First-principles data

r²SCAN predicts that Fe2AlSi in Pm-3m has a reflectivity (450 nm) of 41 %, a reflectivity (550 nm) of 49 %, a reflectivity (633 nm) of 46 % and a reflectivity (650 nm) of 45 %. r²SCAN gives the MgZrN2(0 0 1) surface in I4_1/amd a γ_surf of 1.3 J m-2. r²SCAN predicts that Sr2Ag4SnGe3 in P-4m2 has an unscreened Drude plasma energy of 5.06 eV, a smallest eigenvalue of the unscreened plasma frequency tensor of 4.37 eV, a lowest plasmon frequency of 12.50 eV, a −ε1/ε2 at 633 nm of 1.0, a solar-weighted absorptance of an optically thick sample of 35 % and a light transmittance τv of a 10 nm layer of 56 %. r²SCAN predicts that MgSO4 (magnesium sulfate) in Pnma has a net magnetization of 0.0 μB per atom. r2SCAN+U gives a random alloy of MoxGe1−xO2 (x = 0.25) in P4_2/mnm an atomic volume of 10 Å³ per atom. r2SCAN+rVV10 predicts that amorphous As28Se57Te15 (remark: a learned potential made the glass) has a ρ of 4.645 g/cm³, an elastic modulus of 16.172 GPa, an average CN of 2.297, a mean bond length of 2.470 Å and an E_form of 0.012 eV/atom. r2SCAN+U predicts that NiSnTaO6 in P4_2nm has a net magnetization of 0.1 μB per atom. r²SCAN predicts that RuRh2Pt6 in C2/m has a formation enthalpy of 0.0 eV/atom. r²SCAN predicts that ZrCu6Zn6 in Immm has a resistivity–mean free path product along the worst axis of 14.3 ×10⁻¹⁶ Ω m². PET-MAD-S 1.6 (machine-learned potential) gives the (0 1 0) surface plane of WAs2 (tungsten diarsenide) in C2/m (d_slab = 4.9 Å) a γ_surf of 1.6 J m-2. r²SCAN gives Ag2GeTeS2 in Cc a formation enthalpy of -0.2 eV/atom. r2SCAN+U gives NaPb2PuO6 in R3 a magnitude of the Pu spin magnetic moment with spin-orbit coupling of 1.15 μB and a net μ_spin (SOC) of 0.96 μB per formula unit.